DFT results

Within r2SCAN, ZrTa3Si2 in Fmm2 (remark: metallic, and in good metals electrons carry most of the heat) is found to have an electronic thermal conductivity κ_e at 300 K estimated using the Wiedemann-Franz law of 22 W/m·K, a Pugh ratio (K/G) of 1.58, a longitudinal sound velocity of 5.68 km s⁻¹, a transverse elastic wave velocity v_t of 3.33 km s⁻¹, a mean sound speed of 3.69 km s⁻¹, a characteristic Debye temperature Θ of 429 K and a minimum lattice thermal conductivity κ_min of 1.0 W/m·K.
Ta3Al2Si4 in No. 5 was studied in r2SCAN (remark: metallic, and in good metals electrons carry most of the heat), where its electronic thermal conductivity κ_e at 300 K estimated using the Wiedemann-Franz law equals 59 W/m·K, its Pugh ratio (K/G) equals 1.34, its longitudinal sound velocity equals 6.38 km s⁻¹, its transverse elastic wave velocity v_t equals 3.90 km s⁻¹, its mean sound speed equals 4.31 km s⁻¹, its characteristic Debye temperature Θ equals 519 K and its minimum lattice thermal conductivity κ_min equals 1.3 W/m·K.